Calculated properties

rock-salt ZrN [Fm-3m] was studied in r2SCAN, where its cell volume (Z = 4) equals 96.57 Å³.